First-principles data

intermetallic MnZn (P4/nmm) was studied in r²SCAN, where its volume of the unit cell equals 57.16 Å³ and its number of atoms in the cell equals 4.

Within PET-MAD-S 1.6 (machine-learned potential), Pb3Si3N8 (R-3m) is found to have a cell volume V (hexagonal axes, 42 atoms) of 491.1 Å³.

the zirconium molybdenum carbide ZrMoC2 (R-3m) was studied in r²SCAN, where its conventional cell volume (hexagonal axes, Z = 6) equals 277.9 Å³ and its volume per atom equals 11.58 Å³.

Within DFT-LDA, Hf2GeS4Se2 (Cm) is found to have a volume of the unit cell of 393.0 Å³ and a number of formula units Z of 2.